First-principles data

Task: estimate the r2SCAN result for AlGa2InP4 in C2/m.
Answer: volume of the unit cell (16 atoms) 284.6 Å³

Task: estimate the r2SCAN+rVV10 result for Nb4S9 in P3m1.
Answer: cell volume V 298.5 Å³ and number of atoms in the cell 13

Task: estimate the r2SCAN result for SrCaMnO4 in I4mm.
Answer: volume of the conventional unit cell 169.7 Å³, number of atoms in the cell 14 and volume per atom 12.12 Å³

Q: What does r2SCAN+rVV10 give for FeBr4 in I-42m?
A: The cell volume V is 296.4 Å³ and the number of atoms in the cell is 10.

Task: estimate the MACE-MPA-0 (machine-learned potential) result for 1T-PdSe2 in P-3m1.
Answer: unit-cell volume 61.22 Å³ and number of atoms in the cell 3

Q: What does r2SCAN give for Nb3InO6 in P-62m?
A: The conventional cell volume (Z = 1) is 157.6 Å³.

Q: What does PBEsol give for AlSc2P3 in P-6m2?
A: The unit-cell volume (Z = 1) is 106.8 Å³.

Task: estimate the r2SCAN+rVV10 result for Li7SbTe2 in I4/mmm.
Answer: cell volume V 411.6 Å³, number of formula units Z 2 and volume per atom 20.58 Å³

Task: estimate the r2SCAN result for NdNaS2 in R-3m.
Answer: unit cell volume (hexagonal axes, 12 atoms) 293.6 Å³

Q: What does SevenNet-l3i5 (machine-learned potential) give for ScPO4 in I-4?
A: The cell volume (Z = 2) is 264.9 Å³ and the volume per atom is 22.07 Å³.

Task: estimate the HSE06 result for Ti2BiKO6 in R3.
Answer: unit cell volume (hexagonal axes, Z = 3) 369.6 Å³

Task: estimate the LDA result for Al5Mo in R32.
Answer: cell volume V (hexagonal axes, Z = 3) 268.2 Å³